Simulation summary

formula & symmetry & system & method & remark & result \\
\hline
HTeO$_{3}$ & Pna2$_{1}$ & - & r²SCAN+rVV10 & - & calculated band gap 3.1 eV \\
Cs2GeTe3O12 & R-3m & - & r2SCAN & - & formation energy -1.4 eV per atom \\
YGG & Ia$\bar{3}$d & Mg atom occupying an Y lattice site (MgY) & r²SCAN with HSE06 band edges & further charges may be stable & zero phonon line (electron capture at charge 0) 3.89 eV; relaxation energy (electron capture at charge 0) 1.24 eV; mean phonon energy (electron capture at charge 0) 50 meV; lower bound on the Huang Rhys factor (electron capture at charge 0) 24.7; classical barrier to nonradiative capture (electron capture at charge 0) 1.42 eV; emission peak if radiative (electron capture at charge 0) 2.65 eV \\
sodium hexachloromolybdate(III) & P$\bar{3}$1c & - & r²SCAN+U+rVV10 and HSE06 & - & strongest infrared line 287 cm-1; strongest infrared line's intensity 453 km/mol; total infrared intensity 1273 km/mol; highest polar longitudinal frequency 325 cm-1 \\
Ag2MnI4 & P-42m & - & HSE06 & - & sizes of the largest moments within atomic spheres (Mn) 4.53 μB \\
ZrCu$_{2}$Zn & Fm$\bar{3}$m & - & HSE12 & without LO-TO splitting & highest zone-center phonon frequency 223 cm⁻¹ \\
FrK$_{2}$Cu$_{3}$As$_{2}$ & R$\bar{3}$m & - & HSE06 & - & calculated least direct gap 1.90 eV; calculated band gap with spin-orbit coupling 1.82 eV; calculated least direct gap with spin-orbit coupling 1.87 eV \\
CsHgCo$_{2}$Br$_{8}$ & R$\bar{3}$ & - & r²SCAN+U+rVV10 & - & states at the Fermi level per eV per atom of its element (Hg 5d) 0.24; states at the Fermi level per eV per atom of its element (Co 3d) 0.82; states at the Fermi level per eV per atom of its element (Br 4p) 1.09 \\
Ga$_{5}$Al$_{7}$ & C2/m & - & r2SCAN & - & elastic constant (C11) 112 GPa; elastic constant (C12) 62.8 GPa; elastic constant (C13) 61.1 GPa; elastic constant (C22) 112 GPa; elastic constant (C23) 53.7 GPa; elastic constant (C33) 108 GPa \\
Os$_{3}$Te & P6$_{3}$/mmc & - & r2SCAN & - & density 18.55 g/cm³; energy above competing phases 1096 meV/atom; cohesive energy 5.62 eV/atom; states at Fermi level 0.86 per eV per atom \\
AgGaSiS$_{4}$ & I$\bar{4}$ & Ga-on-Si antisite defect (GaSi) & DD-RSH-CAM & further charges may be stable & transition level above valence band (+1/0) 0.62 eV; transition level below conduction band (+1/0) 3.65 eV; transition level above valence band (0/-1) 0.75 eV; transition level below conduction band (0/-1) 3.53 eV \\
Sc$_{4}$CBr$_{4}$Cl & C2/m & - & r²SCAN+rVV10 & - & interband ε2 (3 eV) 2.3; interband ε2 (5 eV) 4.0 \\